First-principles data

orthorhombic Rh<sub>3</sub>MnV<sub>2</sub> in #65 was studied in DFT-r2SCAN, where its elastic constant (C44) equals 126 GPa, its elastic constant (C55) equals 132 GPa and its elastic constant (C66) equals 153 GPa.

Tl3AsS3 in R3m was studied in r²SCAN+rVV10, where its elastic constant (C11) equals 40.7 GPa, its elastic constant (C12) equals 17.0 GPa, its elastic constant (C13) equals 20.2 GPa, its elastic constant (C33) equals 37.1 GPa, its elastic constant (C44) equals 8.6 GPa and its elastic constant (C14) equals -0.6 GPa.

Within DFT-r2SCAN, tetragonal Y<sub>2</sub>BC<sub>2</sub> in #139 is found to have an elastic constant (C11) of 258 GPa, an elastic constant (C12) of 70.5 GPa, an elastic constant (C13) of 29.1 GPa, an elastic constant (C33) of 321 GPa, an elastic constant (C44) of 5.1 GPa and an elastic constant (C66) of 112 GPa.

Co3Pt2Ga8 in Cmmm was studied in DFT-r2SCAN, where its elastic constant (C44) equals 56.8 GPa, its elastic constant (C55) equals 49.6 GPa and its elastic constant (C66) equals 56.3 GPa.

Within DFT-r2SCAN, tetragonal ZnAu<sub>2</sub>AgSr in #119 is found to have an elastic constant (C11) of 76.7 GPa, an elastic constant (C12) of 58.5 GPa, an elastic constant (C13) of 70.2 GPa, an elastic constant (C33) of 109 GPa, an elastic constant (C44) of 10.9 GPa and an elastic constant (C66) of 16.2 GPa.

trigonal RuTiBiO<sub>6</sub> in #149 was studied in r²SCAN and HSE06, where its elastic constant (C11) equals 274 GPa, its elastic constant (C12) equals 125 GPa, its elastic constant (C13) equals 105 GPa, its elastic constant (C33) equals 169 GPa, its elastic constant (C44) equals 74.3 GPa and its elastic constant (C15) equals 21.4 GPa.

orthorhombic GaZn<sub>2</sub>PdMg in #63 was studied in DFT-r2SCAN, where its elastic constant (C44) equals 47.6 GPa, its elastic constant (C55) equals 74.5 GPa and its elastic constant (C66) equals 16.1 GPa.

tetragonal Al<sub>4</sub>MgY<sub>5</sub> in #123 was studied in DFT-r2SCAN, where its elastic constant (C11) equals 82.4 GPa, its elastic constant (C12) equals 50.8 GPa, its elastic constant (C13) equals 50.4 GPa, its elastic constant (C33) equals 80.6 GPa, its elastic constant (C44) equals 67.9 GPa and its elastic constant (C66) equals 63.9 GPa.

monoclinic C<sub>13</sub>H<sub>8</sub>ClCuN<sub>5</sub>O in #11 was studied in r²SCAN+rVV10, where its elastic constant (C46) equals -7.2 GPa.

Within DFT-r2SCAN, ZnF3 in Pm-3m is found to have an elastic constant (C11) of 213 GPa, an elastic constant (C12) of 34.2 GPa and an elastic constant (C44) of 21.7 GPa.

DyRhZn in Pnma was studied in DFT-r2SCAN, where its elastic constant (C11) equals 156 GPa, its elastic constant (C12) equals 95.5 GPa, its elastic constant (C13) equals 75.4 GPa, its elastic constant (C22) equals 135 GPa, its elastic constant (C23) equals 105 GPa and its elastic constant (C33) equals 167 GPa.

Within DFT-r2SCAN, tetragonal PdNi<sub>6</sub>Cr in #123 is found to have an elastic constant (C11) of 263 GPa, an elastic constant (C12) of 152 GPa, an elastic constant (C13) of 145 GPa, an elastic constant (C33) of 262 GPa, an elastic constant (C44) of 123 GPa and an elastic constant (C66) of 136 GPa.

orthorhombic Ag<sub>3</sub>SrBa in #63 was studied in DFT-r2SCAN, where its elastic constant (C11) equals 41.5 GPa, its elastic constant (C12) equals 22.8 GPa, its elastic constant (C13) equals 24.0 GPa, its elastic constant (C22) equals 54.0 GPa, its elastic constant (C23) equals 30.0 GPa and its elastic constant (C33) equals 58.0 GPa.

Within r²SCAN+rVV10, orthorhombic C<sub>2</sub>H<sub>8</sub>CdCl<sub>2</sub>N<sub>4</sub>S<sub>2</sub> in #31 is found to have an elastic constant (C44) of 3.6 GPa, an elastic constant (C55) of 7.9 GPa and an elastic constant (C66) of 15.3 GPa.

rhombohedral Sn<sub>2</sub>Au<sub>4</sub>MgLa in #166 was studied in DFT-r2SCAN, where its elastic constant (C11) equals 125 GPa, its elastic constant (C12) equals 69.9 GPa, its elastic constant (C13) equals 61.6 GPa, its elastic constant (C33) equals 92.5 GPa, its elastic constant (C44) equals 5.6 GPa and its elastic constant (C14) equals -9.0 GPa.

hexagonal Ru<sub>2</sub>Ba<sub>5</sub>O<sub>9</sub>Br<sub>2</sub> in #194 was studied in DFT-r2SCAN, where its elastic constant (C11) equals 103 GPa, its elastic constant (C12) equals 35.2 GPa, its elastic constant (C13) equals 26.2 GPa, its elastic constant (C33) equals 84.6 GPa and its elastic constant (C44) equals 13.4 GPa.